We ran DFT-HSE06 on Ti2Ir2SiGe (P2_1/m, #11) (under 8 GPa) and found that its N(E) within ~0.4 eV of EF is 0.401 states/eV per atom.
We ran SG4 on Rb4CaCdSn2 (C2/m, #12) and found that its N(E) within ~0.4 eV of EF is 0.437 states/eV per atom and its excess enthalpy over a mechanical mixture of Cmcm Rb2CdSn and Cmcm Rb2CaSn is -20.77 meV atom⁻¹.
We ran DFT-r2SCAN on AgCu4In (F-43m, #216) and found that its N(E) within ~0.4 eV of EF is 0.335 states/eV per atom.
We ran DFT-r2SCAN on a neutral missing Te atom (V_Te) in Nb5Te (Cmmm, #65) (supercell of 24 atoms) and found that its N(E) within ~0.4 eV of EF is 0.901 states/eV per atom.
We ran DFT-PBEsol on V3GaN (Cmcm, #63) and found that its N(E) within ~0.4 eV of EF is 0.771 states/eV per atom.
When V2Nb3Ta2C7 (R3m, #160) is calculated with DFT-HSE06, the N(E) within ~0.4 eV of EF is 0.325 states/eV per atom.
We ran DFT-HSE06 on TiRuSi (Pnma, #62) (under uniaxial strain of -1% in the [010] direction) (remark: doubtful: the average over energy may be far from the value at the Fermi level itself, and can even change the other way) and found that its N(E) within ~0.4 eV of EF is 0.181 states/eV per atom.
When Li2Sn3PbTe6 (C2/m, #12) is calculated with SCAN, the N(E) within ~0.4 eV of EF is 0.367 states/eV per atom.
We ran rSCAN on MoWPt4Si6 (Pm) (-3% biaxial strain in the (001) plane, other dimensions held) and found that its N(E) within ~0.4 eV of EF is 0.193 states/eV per atom.
When Cu3S2Se (P-4m2, #115) is calculated with DFT-PBEsol, the N(E) within ~0.4 eV of EF is 0.737 states/eV per atom.
When NbSn3SSe7 (P3m1, #156) is calculated with SCAN+rVV10, the N(E) within ~0.4 eV of EF is 0.211 states/eV per atom.
When silver(II) hexafluoroantimonate (P-1, #2) (-1.6% (001) biaxial strain) is calculated with HSE06+D3(BJ) (remark: doubtful: the average over energy may be far from the value at the Fermi level itself, and can even change the other way), the N(E) within ~0.4 eV of EF is 0.172 states/eV per atom.